First-principles data

| Compound | Symmetry | Method | Result |
|---|---|---|---|
| zinc silicate-II | - | DFT (LDA) | unit-cell volume (28 atoms) 303.5 Å³ |
| BaCu2Ga5 | Immm, no. 71 | DFT (r2SCAN) | unit cell volume 299.2 Å³; number of formula units Z 2; volume per atom 18.70 Å³ |
| copper(II) dichromate | P2_1, no. 4 | r²SCAN+U+rVV10 | volume of the unit cell (20 atoms) 286.8 Å³ |
| MgSn2F6 | P2_1/c, no. 14 | DFT (r2SCAN) | volume of the conventional unit cell 313.9 Å³; number of atoms in the cell 18 |